DFT results

| formula | space group | theory | result | experiment |
|---|---|---|---|---|
| Ni$_3$Mn$_2$Nb(PO$_4$)$_6$ | P1, No. 1 | r2SCAN+U | electron effective mass m$_n$* (density of states) 2.1 mₑ; effective density of states at the conduction band edge at 300 K 7.9e+19 per cm³; energy separation to the next conduction band of the same spin 0.19 eV; energy separation to the opposite-spin conduction band minimum 2.66 eV; effective mass (holes) 3.7 mₑ; density-of-states mass m$_d$* for holes 3.2 mₑ | - |
| LaMoO4 | P4/nbm | r2SCAN+U | electron effective mass m$_n$* (density of states) 1.2 mₑ; effective density of states at the conduction band edge at 300 K 3.1e+19 per cm³; energy separation to the next conduction band of the same spin 1.30 eV; effective mass (holes) 1.4 mₑ; density-of-states mass m$_d$* for holes 1.4 mₑ; effective valence band density of states (300 K) 3.9e+19 per cm³ | - |
| SrWF$_6$ | P-1, No. 2 | r2SCAN+U | electron effective mass m$_n$* (density of states) 21 mₑ; effective density of states at the conduction band edge at 300 K 2.4e+21 per cm³; energy separation to the next conduction band of the same spin 0.99 eV; density-of-states mass m$_d$* for holes 24 mₑ; effective valence band density of states (300 K) 2.9e+21 per cm³; ΔE to next VB (same spin) 0.13 eV | - |
| monoclinic KPb2CeSe4 | P2/m, #10 | r2SCAN+rVV10 | electron effective mass m$_n$* (density of states) 13 mₑ; effective density of states at the conduction band edge at 300 K 1.2e+21 per cm³; energy separation to the next conduction band of the same spin 0.00 eV; density-of-states mass m$_d$* for holes 27 mₑ; effective valence band density of states (300 K) 3.6e+21 per cm³; ΔE to next VB (same spin) 0.43 eV | - |
| K$_2$Zn$_2$TeO$_6$ | C2/m, No. 12 | DFT (r2SCAN) | electron effective mass m$_n$* (density of states) 0.43 mₑ; effective density of states at the conduction band edge at 300 K 7.1e+18 per cm³; energy of the next conduction band above the lowest one 3.09 eV; effective mass (holes) 3.5 mₑ; density-of-states mass m$_d$* for holes 8.1 mₑ; effective valence band density of states (300 K) 5.8e+20 per cm³ | - |
| Cs$_2$NaAu$_3$(CN)$_6$ | P6$_3$/mmc, No. 194 | DFT (r2SCAN) | electron effective mass m$_n$* (density of states) 0.57 mₑ; effective density of states at the conduction band edge at 300 K 1.1e+19 per cm³; energy of the next conduction band above the lowest one 0.00 eV; effective mass (holes) 1.5 mₑ; density-of-states mass m$_d$* for holes 3.6 mₑ; effective valence band density of states (300 K) 1.7e+20 per cm³ | - |
| zinc sulphate (ZnSO$_4$) | Pmn2$_1$, No. 31 | DFT (r2SCAN) | electron effective mass m$_n$* (density of states) 0.45 mₑ; effective density of states at the conduction band edge at 300 K 7.6e+18 per cm³; energy of the next conduction band above the lowest one 1.41 eV; effective mass (holes) 5.2 mₑ; density-of-states mass m$_d$* for holes 9.6 mₑ; effective valence band density of states (300 K) 7.5e+20 per cm³ | - |
| Rb$_4$CuSi$_2$O$_7$ | P-1, No. 2 | DFT (r2SCAN) | electron effective mass m$_n$* (density of states) 19 mₑ; effective density of states at the conduction band edge at 300 K 2.1e+21 per cm³; energy separation to the next conduction band of the same spin 1.28 eV; density-of-states mass m$_d$* for holes 19 mₑ; effective valence band density of states (300 K) 2e+21 per cm³; ΔE to next VB (same spin) 0.82 eV | - |
| CuPt-ordered In$_{0.5}$Ga$_{0.5}$As | R3m, No. 160 | r2SCAN+rVV10 | electron effective mass m$_n$* (density of states) 0.028 mₑ; effective density of states at the conduction band edge at 300 K 1.2e+17 per cm³; energy of the next conduction band above the lowest one 1.20 eV; effective mass (holes) 0.34 mₑ; density-of-states mass m$_d$* for holes 0.88 mₑ; effective valence band density of states (300 K) 2.1e+19 per cm³ | - |
| B2 strontium sulphide | - | DFT (r2SCAN) | electron effective mass m$_n$* (density of states) 0.84 mₑ; effective density of states at the conduction band edge at 300 K 1.9e+19 per cm³; energy of the next conduction band above the lowest one 0.00 eV; effective mass (holes) 0.49 mₑ; density-of-states mass m$_d$* for holes 1.4 mₑ; effective valence band density of states (300 K) 4e+19 per cm³ | - |
| K2Mn(SO4)2·2H2O | P-1 | r2SCAN+U | electron effective mass m$_n$* (density of states) 0.52 mₑ; effective density of states at the conduction band edge at 300 K 9.5e+18 per cm³; energy separation to the next conduction band of the same spin 0.47 eV; effective mass (holes) 4.9 mₑ; density-of-states mass m$_d$* for holes 5.9 mₑ; effective valence band density of states (300 K) 3.6e+20 per cm³ | - |
| C$_9$H$_{13}$N$_4$NdO$_9$ | P-1, No. 2 | r2SCAN+rVV10 | electron effective mass m$_n$* (density of states) 9.7 mₑ; effective density of states at the conduction band edge at 300 K 7.6e+20 per cm³; energy of the next conduction band above the lowest one 0.21 eV; effective mass (holes) 4.2 mₑ; density-of-states mass m$_d$* for holes 7.3 mₑ; effective valence band density of states (300 K) 5e+20 per cm³ | - |
| C$_6$H$_7$O$_2$P | Pna2$_1$, No. 33 | r2SCAN+rVV10 | electron effective mass m$_n$* (density of states) 5.3 mₑ; effective density of states at the conduction band edge at 300 K 3.1e+20 per cm³; energy of the next conduction band above the lowest one 0.00 eV; effective mass (holes) 4.2 mₑ; density-of-states mass m$_d$* for holes 12 mₑ; effective valence band density of states (300 K) 1e+21 per cm³ | - |
| Ba$_2$VO$_3$F | Pmmn, No. 59 | r2SCAN+U | electron effective mass m$_n$* (density of states) 7.6 mₑ; effective density of states at the conduction band edge at 300 K 5.3e+20 per cm³; energy separation to the next conduction band of the same spin 0.00 eV; effective mass (holes) 3.9 mₑ; density-of-states mass m$_d$* for holes 6.5 mₑ; effective valence band density of states (300 K) 4.2e+20 per cm³ | - |
| Zr$_2$O(AsO$_4$)$_2$ | C2/m, No. 12 | DFT (r2SCAN) | electron effective mass m$_n$* (density of states) 8.5 mₑ; effective density of states at the conduction band edge at 300 K 6.2e+20 per cm³; energy of the next conduction band above the lowest one 0.00 eV; effective mass (holes) 4.3 mₑ; density-of-states mass m$_d$* for holes 6.6 mₑ; effective valence band density of states (300 K) 4.2e+20 per cm³ | - |
| Ga$_7$Te$_{10}$ | R32, No. 155 | r2SCAN+rVV10 | electron effective mass m$_n$* (density of states) 3.0 mₑ; effective density of states at the conduction band edge at 300 K 1.3e+20 per cm³; energy of the next conduction band above the lowest one 0.01 eV; effective mass (holes) 2.5 mₑ; density-of-states mass m$_d$* for holes 5.0 mₑ; effective valence band density of states (300 K) 2.8e+20 per cm³ | - |
| PbVWO$_6$ | C2, No. 5 | r2SCAN+U | electron effective mass m$_n$* (density of states) 4.1 mₑ; effective density of states at the conduction band edge at 300 K 2.1e+20 per cm³; energy separation to the next conduction band of the same spin 0.17 eV; energy separation to the opposite-spin conduction band minimum 0.63 eV; effective mass (holes) 3.5 mₑ; density-of-states mass m$_d$* for holes 2.9 mₑ | - |
| BCT-zinc(II) oxide | - | DFT (r2SCAN) | electron effective mass m$_n$* (density of states) 0.21 mₑ; effective density of states at the conduction band edge at 300 K 2.4e+18 per cm³; energy of the next conduction band above the lowest one 4.50 eV; effective mass (holes) 1.0 mₑ; density-of-states mass m$_d$* for holes 1.4 mₑ; effective valence band density of states (300 K) 4e+19 per cm³ | ZnO (P63mc): hole mass 0.59 m_e (overall value) |
| NaMnPuBr6 | P-31c | r2SCAN+U+rVV10 | electron effective mass m$_n$* (density of states) 17 mₑ; effective density of states at the conduction band edge at 300 K 1.7e+21 per cm³; energy separation to the next conduction band of the same spin 0.00 eV; energy separation to the opposite-spin conduction band minimum 0.01 eV; density-of-states mass m$_d$* for holes 17 mₑ; effective valence band density of states (300 K) 1.7e+21 per cm³ | - |
| CsK2BSe3 | Pmmn | r2SCAN+rVV10 | electron effective mass m$_n$* (density of states) 0.45 mₑ; effective density of states at the conduction band edge at 300 K 7.5e+18 per cm³; energy of the next conduction band above the lowest one 0.22 eV; effective mass (holes) 1.4 mₑ; density-of-states mass m$_d$* for holes 1.5 mₑ; effective valence band density of states (300 K) 4.6e+19 per cm³ | - |
| cesium hexanitrocobaltate(III) (Cs$_3$Co(NO$_2$)$_6$) | Fm-3, No. 202 | r2SCAN+U | electron effective mass m$_n$* (density of states) 15 mₑ; effective density of states at the conduction band edge at 300 K 1.4e+21 per cm³; energy of the next conduction band above the lowest one 0.00 eV; effective mass (holes) 3.7 mₑ; density-of-states mass m$_d$* for holes 19 mₑ; effective valence band density of states (300 K) 2.1e+21 per cm³ | - |
| LaMgAuP$_2$ | P3m1, No. 156 | DFT (r2SCAN) | electron effective mass m$_n$* (density of states) 1.6 mₑ; effective density of states at the conduction band edge at 300 K 5.2e+19 per cm³; energy of the next conduction band above the lowest one 1.12 eV; effective mass (holes) 0.38 mₑ; density-of-states mass m$_d$* for holes 0.73 mₑ; effective valence band density of states (300 K) 1.6e+19 per cm³ | - |
| CsFeSbF$_6$ | P1, No. 1 | r2SCAN+U | electron effective mass m$_n$* (density of states) 4.2 mₑ; effective density of states at the conduction band edge at 300 K 2.1e+20 per cm³; energy separation to the next conduction band of the same spin 0.19 eV; energy separation to the opposite-spin conduction band minimum 0.11 eV; density-of-states mass m$_d$* for holes 24 mₑ; effective valence band density of states (300 K) 3e+21 per cm³ | - |
| In$_2$ZrF$_{11}$ | Ibam, No. 72 | DFT (r2SCAN) | electron effective mass m$_n$* (density of states) 14 mₑ; effective density of states at the conduction band edge at 300 K 1.3e+21 per cm³; energy separation to the next conduction band of the same spin 0.00 eV; energy separation to the opposite-spin conduction band minimum 4.39 eV; effective mass (holes) 12 mₑ; density-of-states mass m$_d$* for holes 5.7 mₑ | - |
| NpBrCl4 | P-1 | r2SCAN+rVV10 | electron effective mass m$_n$* (density of states) 6.7 mₑ; effective density of states at the conduction band edge at 300 K 4.4e+20 per cm³; energy separation to the next conduction band of the same spin 0.06 eV; energy separation to the opposite-spin conduction band minimum 0.86 eV; effective mass (holes) 6.6 mₑ; density-of-states mass m$_d$* for holes 6.0 mₑ | - |
| tetragonal Na2SrBiH | P4/mmm, #123 | r2SCAN+rVV10 | electron effective mass m$_n$* (density of states) 0.73 mₑ; effective density of states at the conduction band edge at 300 K 1.6e+19 per cm³; energy of the next conduction band above the lowest one 0.00 eV; effective mass (holes) 0.33 mₑ; density-of-states mass m$_d$* for holes 0.81 mₑ; effective valence band density of states (300 K) 1.8e+19 per cm³ | - |
| triclinic Li2CeAlH8 | P-1, #2 | DFT (r2SCAN) | electron effective mass m$_n$* (density of states) 13 mₑ; effective density of states at the conduction band edge at 300 K 1.1e+21 per cm³; energy separation to the next conduction band of the same spin 0.00 eV; energy separation to the opposite-spin conduction band minimum 0.25 eV; density-of-states mass m$_d$* for holes 23 mₑ; effective valence band density of states (300 K) 2.7e+21 per cm³ | - |
| Li$_4$PtRuO$_6$ | C2, No. 5 | DFT (r2SCAN) | electron effective mass m$_n$* (density of states) 6.3 mₑ; effective density of states at the conduction band edge at 300 K 4e+20 per cm³; energy separation to the next conduction band of the same spin 0.12 eV; effective mass (holes) 8.9 mₑ; density-of-states mass m$_d$* for holes 8.7 mₑ; effective valence band density of states (300 K) 6.4e+20 per cm³ | - |
| In$_3$Al$_2$F$_9$ | R-3c, No. 167 | DFT (r2SCAN) | electron effective mass m$_n$* (density of states) 1.8 mₑ; effective density of states at the conduction band edge at 300 K 5.9e+19 per cm³; energy of the next conduction band above the lowest one 0.00 eV; effective mass (holes) 3.9 mₑ; density-of-states mass m$_d$* for holes 6.5 mₑ; effective valence band density of states (300 K) 4.1e+20 per cm³ | - |
| FrLiI$_2$ | P4/nmm, No. 129 | r2SCAN+rVV10 | electron effective mass m$_n$* (density of states) 0.31 mₑ; effective density of states at the conduction band edge at 300 K 4.4e+18 per cm³; energy of the next conduction band above the lowest one 0.16 eV; effective mass (holes) 0.66 mₑ; density-of-states mass m$_d$* for holes 3.3 mₑ; effective valence band density of states (300 K) 1.5e+20 per cm³ | - |
| K$_3$Sm(PO$_4$)$_2$ | P2$_1$/m, No. 11 | DFT (r2SCAN) | electron effective mass m$_n$* (density of states) 0.85 mₑ; effective density of states at the conduction band edge at 300 K 2e+19 per cm³; energy of the next conduction band above the lowest one 0.35 eV; effective mass (holes) 11 mₑ; density-of-states mass m$_d$* for holes 16 mₑ; effective valence band density of states (300 K) 1.7e+21 per cm³ | - |
| C$_{14}$H$_{17}$N$_3$ | P-1, No. 2 | r2SCAN+rVV10 | electron effective mass m$_n$* (density of states) 7.3 mₑ; effective density of states at the conduction band edge at 300 K 4.9e+20 per cm³; energy of the next conduction band above the lowest one 0.06 eV; effective mass (holes) 14 mₑ; density-of-states mass m$_d$* for holes 6.9 mₑ; effective valence band density of states (300 K) 4.6e+20 per cm³ | - |